First-principles data

BiCuSnS₄ (Imma, no. 74) was studied in r2SCAN + SOC (remark: The undoped crystal's own electrons and holes change the coefficient by 10 μV/K or more up to 10²⁰ per cm³ at 300 K, up to 10²⁰ at 600 K and up to 10²¹ at 900 K, and the second set's often at heavier doping and lower temperature too. Those values, of which some even have their sign reversed, hang on the overlap, and on giving electrons and holes the same relaxation time. r2SCAN can close a real gap. HSE06 gives these bands a gap of 0.29 eV), where its intrinsic thermopower at 300 K equals -8 μV K⁻¹, its intrinsic thermopower at 600 K equals -36 μV K⁻¹ and its intrinsic thermopower at 900 K equals -55 μV K⁻¹.

Within r2SCAN+U, PrVO₃ (P2₁/c, no. 14) is found to have a me* of 26.00 m_e.

N on O's site in LaCO (C2/m) (in the growth that favours it most) was studied in r2SCAN with HSE06 band edges, where its charge-state +3 formation energy (EF at the VB maximum) equals -5.76 eV, its charge-state +2 formation energy (EF at the VB maximum) equals -2.68 eV, its charge-state 0 formation energy (EF at the VB maximum) equals 2.11 eV and its charge-state -1 formation energy (EF at the VB maximum) equals 3.91 eV.

Sr₃OsN₃ (Cmcm, no. 63) was studied in r2SCAN, where its DOS(EF) (with SOC) equals 0.16 per eV per atom.

Within PBEsol, Al₆Si₅ (R-3c, no. 167) (-2.4% biaxial strain in the (0001) plane, other dimensions held) is found to have a calculated minimum direct band gap of 0.867 eV.

Within r2SCAN, Ba₅Zn (C2/m, no. 12) is found to have an elastic constant C46 of -2.0 GPa.

Within LDA, FeCo₅ (Cmmm, no. 65) is found to have a net magnetization of 1.72 μB/atom.

Within PBEsol, MgZn₃O₄ (I-42m, no. 121) (+1% uniaxial strain along [100]) is found to have a total energy per atom referenced to zero strain of 0.159 meV/atom and a σ (uniaxial, tension positive) of 0.569 GPa.

LaVF6 (Fm-3m) was studied in HSE06, where its calculated band gap Eg equals 3.56 eV.

Within r2SCAN, Hf₂NbMn₈Al (P3m1, no. 156) is found to have a theoretical density of 8.33 g cm⁻³, an energy relative to the most stable decomposition products of 41 meV/atom, a cohesive energy of the solid of 4.18 eV atom⁻¹ and an electronic DOS g(EF) of 0.52 per eV per atom.

Cs2CdZn3F12 (R-3m) was studied in r2SCAN, where its unscreened plasma frequency equals 1.51 eV, its rms Fermi velocity ⟨v_F²⟩^(1/2) equals 2.47 ×10⁵ m/s, its bulk resistivity × electron mean free path equals 57.7 ×10⁻¹⁶ Ω m², its ħω_p,min equals 1.21 eV, its ħω_p (max) equals 1.64 eV and its ρλ product along the best axis equals 52.5 ×10⁻¹⁶ Ω m².

Sc₂Co₉Ga (P4/mmm, no. 123) was studied in LDA (remark: doubtful: it includes the strain energy of another functional's geometry), where its heat of formation equals -0.10 eV atom⁻¹.